Within r2SCAN, InTi$_{4}$C$_{2}$Sb (P$\bar{6}$m2, no. 187) is found to have a bulk modulus of 141 GPa.

Ba3Si2N4 (Imma) was studied in r2SCAN, where its calculated band gap equals 0.0 eV.

RbSc2TlSe4 (P-6m2) was studied in r2SCAN, where its formation energy equals -1.7 eV per atom.

Within r2SCAN+rVV10, Sn$_{4}$IrLi (I4/mcm, no. 140) is found to have a bulk modulus of 85 GPa.

Sn$_{2}$InTe$_{4}$ (I$\bar{4}$2d, no. 122) was studied in r2SCAN+rVV10, where its shear modulus equals 17.4 GPa, its Young's modulus equals 43.5 GPa, its Poisson ratio equals 0.25, its density equals 6.06 g/cm³, its hydrostatic bulk modulus equals 28.6 GPa and its universal anisotropy index equals 0.51.

C$_{6}$H$_{8}$N$_{2}$ (P2$_{1}$/c, no. 14) was studied in r2SCAN+rVV10, where its electron effective mass equals 2.10 electron masses.

TbH2 (Fm-3m) was studied in r2SCAN, where its interband ε2 (3 eV) equals 7.5 and its interband ε2 (5 eV) equals 4.8.

Electrons in ZrTi2Ni4Sb4 (I-42m) was studied in HSE06 + spin-orbit coupling, where its Seebeck coefficient at 300 K (doping 1e+18 per cm³) equals -551 μV/K, its Seebeck coefficient at 300 K (doping 1e+19 per cm³) equals -355 μV/K, its Seebeck coefficient at 300 K (doping 1e+20 per cm³) equals -177 μV/K and its Seebeck coefficient at 300 K (doping 1e+21 per cm³) equals -52 μV/K.

Within r2SCAN+rVV10, C$_{11}$H$_{11}$N$_{3}$O$_{7}$ (P$\bar{1}$, no. 2) is found to have an electron density of states mass of 2.9 m_e, an effective density of conduction states at 300 K of 1.3e+20 per cm³, a distance to the next conduction band of 0.08 eV, a hole density of states mass of 21 m_e, an effective density of valence states at 300 K of 2.4e+21 per cm³ and a distance to the next valence band of 0.01 eV.

Within r2SCAN, HfCa$_{6}$Se$_{7}$S (I4mm, no. 107) is found to have a mean electronic relative permittivity of 5.143, a long-wavelength refractive index (mean over directions) of 2.268 and a birefringence (extraordinary less ordinary index) of -0.002.

CrV$_{12}$Ge$_{3}$ (Pmmm, no. 47) was studied in r2SCAN + spin-orbit coupling, where its magnetic anisotropy constant equals 0.012 MJ/m³, its magnetic anisotropy energy equals 0.016 meV per magnetic atom and its spin magnetisation equals 0.06 T.

RhBa$_{3}$C$_{3}$N$_{3}$ (P6$_{3}$/m, no. 176) (at 8 gigapascals) was studied in r2SCAN, where its change in volume equals -11.27 %.

neodymium oxysulfide (01$\bar{1}$1) [P$\bar{3}$m1]/silicon(100) [Fd$\bar{3}$m] was studied in r2SCAN+rVV10, where its shortest distance across equals 1.71 Å and its interface dipole equals -2.06 eV.

Within PBEsol, Mn$_{5}$Mg$_{2}$STe$_{6}$ (R3m, no. 160) (remark: not the ground state) is found to have a largest spin moment on one atom of 4.426 μB.

Within r2SCAN, Gd$_{2}$SrO$_{4}$ (Pnma, no. 62) (at T = 300 K) is found to have a lattice thermal conductivity (a) of 2.2 W/(m K), a lattice thermal conductivity (b) of 5.1 W/(m K) and a lattice thermal conductivity (c) of 2.1 W/(m K).

Within r2SCAN+U, the (001) surface of potassium titanium fluoride K2TiF5 (Pnma) (K-terminated, with 2 F, K and 2 F beneath) is found to have a moment within spheres of topmost atoms (Ti) of 0.71 μB.

Within r2SCAN, W$_{2}$C (Pbcn, no. 60) (at T = 300 K) is found to have a frequency below which heat is carried (50%) of 90 cm-1 and a frequency below which heat is carried (90%) of 169 cm-1.

GaNaRb$_{2}$I$_{4}$ (P2/m, no. 10) was studied in HSE03, where its volume equals 43 Å³ per atom.

amorphous Si74N26 at 2.586 g/cm³ was studied in r2SCAN (remark: a learned potential made the glass), where its static dielectric constant equals 15.472.

Within r2SCAN with HSE06's shift, amorphous Si$_{0.869}$B$_{0.131}$:H (16 at.% H, 2.262 g/cm3) (remark: a learned potential made the glass; this method failed a lab check: refractive index) is found to have a refractive index at 633 nm of 3.815.

Within r2SCAN+rVV10, melilite-type MgBa$_{2}$Ge$_{2}$O$_{7}$ is found to have an electrons' distance to the next band at their edge of 1.97 eV, a holes' least distance to the next band, among the states near their edge of 0.00 eV, a hole mass in the lightest direction of 6.62 mₑ, a hole mass in the heaviest direction of 14.65 mₑ, a distance from the holes' edge to the other spin's of 0.00 eV and a holes' distance to the next band at their edge of 0.00 eV.

MgY$_{2}$P (R$\bar{3}$m, no. 166) was studied in r2SCAN+rVV10, where its unscreened plasma energy of free electrons equals 2.79 eV, its least unscreened plasma energy over polarisations equals 1.92 eV, its lowest plasmon equals 1.65 eV, its width of clear window above plasmon equals 0.00 eV, its sunlight absorbed by an opaque piece equals 50 % and its daylight through a 10 nm film equals 36 %.

Within r2SCAN+rVV10 and r2SCAN, hexagonal GeSb$_{2}$Te$_{4}$ (R$\bar{3}$m, no. 166) is found to have a strongest infrared line of 14 cm-1, a strongest infrared line's intensity of 8021 km/mol, a total infrared intensity of 8884 km/mol and a highest polar longitudinal frequency of 171 cm-1.

Al$_{16}$Pt$_{9}$Y$_{2}$ (Immm, no. 71) was studied in r2SCAN, where its states at Fermi level with spin-orbit coupling equals 0.25 per eV per atom and its cohesive energy with spin-orbit coupling equals 5.20 eV/atom.